First-principles data

compound	symmetry	theory	remark	result
tetragonal Ba1 Sc1 Sn1	#129	SevenNet-l3i5 (machine-learned potential)	doubtful: it relaxed to a cell whose proportions differ from the given one's by over 8%	unit cell volume 208.7 Å³; number of atoms in the cell 6
Si2GeSb4	P21/m	PET-MAD-S 1.6 (machine-learned potential)	-	unit cell volume (Z = 2) 459.2 Å³